Calculated properties

[DFT (r2SCAN)] Na5PbO5 (C2/m): magnetisation = 0.076 T, spin polarisation at Fermi level = -100 %
[DFT (r2SCAN)] As3 B4 Fe12 (P4₂/mmc, No. 131): volume = 11.0 Å³ per atom
[SevenNet-l3i5 (machine-learned potential)] Ag1 Ga3 La2 (Cm, No. 8): lowest optical phonon at the zone centre (negative if imaginary) = 24.07 cm⁻¹
[vdW-DF-C09] Ga2 In1 N4 Sc1 (C2/m, No. 12), Si_Ga defect, on 1 of 8 sublattice sites: calculated widest gap near the Fermi level = 1.431 eV, calculated gap between filled and empty levels = 0.000 eV
[DFT (r2SCAN)] Ge2 Pt3 (Cmcm, No. 63), v_Pt⁰ defect, Wyckoff position 4c at (0, 0.47, 0.25), Pt-rich limit: formation energy = 0.77 eV
[r2SCAN+U] SrGaMoO5 (C2/c), (110) surface, ending in O over Sr: outer atoms move out from slab middle (O) = -0.17 Å
[DFT (r2SCAN)] Bi7 O24 Sc1 Ti6 (P1, No. 1): electron density of states mass = 1.7 m_e, effective density of conduction states at 300 K = 5.4e+19 per cm³, distance to the next conduction band = 0.36 eV, hole mass = 5.9 m_e, hole density of states mass = 6.7 m_e, effective density of valence states at 300 K = 4.3e+20 per cm³
[hybrid DFT (HSE06)] BWO (Bi₂WO₆) (Aea2, No. 41), under biaxial strain of -1% in the (100) plane (remark: doubtful): electron effective mass = 1.91 electron masses
[DFT (r2SCAN)] Al4 Au1 La2 Pd3 (P4̄m2, No. 115): field gradient Vzz (La) = 5.52 ×10²¹ V/m², field gradient's asymmetry (La) = 0.24, quadrupole coupling size (La) = 27.5 MHz, highest NQR line (La) = 5.86 MHz
[DFT (r2SCAN)] Au1 Ba1 Si1 (210) surface (P2₁3, No. 198): surface energy = 0.70 J/m²
[r2SCAN+U+rVV10] I6 Sb1 Tl1 V1 (P312, No. 149): magnetic moment = 0.00 μB per atom
[DD-RSH-CAM] sodalite-type Mg₄P₆N₁₂S, v_S defect (remark: further charges may be stable): transition level above valence band (+2/+1) = 3.23 eV, transition level below conduction band (+2/+1) = 4.33 eV, transition level above valence band (+1/0) = 3.77 eV, transition level below conduction band (+1/0) = 3.79 eV, transition level above valence band (0/-1) = 6.37 eV, transition level below conduction band (0/-1) = 1.19 eV
[hybrid DFT (HSE06)] Fe3 Mn3 O16 P4 (P2₁, No. 4): calculated band gap = 3.94 eV
[DFT (r2SCAN)] Mn5 Si1 (Cmmm, No. 65): volume = 13.2 Å³ per atom
[r2SCANh] CaIn2O4 (Pnma): calculated least direct gap = 3.50 eV, density = 6.35 g/cm³, energy above competing phases = -23 meV/atom; vs observed: band gap 3.2 eV (powder, approximate, RuO2-loaded photocatalyst)
[r2SCAN with HSE06 band edges] As1 F1 Hg2 O4 (C2/c, No. 15), Li_Hg defect, 8f site at (0.15, 0.39, 0.84), in equilibrium with the host's decomposition products (remark: further charges may be stable): formation energy with Fermi level at valence band top (charge 0) = 1.82 eV, formation energy with Fermi level at valence band top (charge -1) = 2.55 eV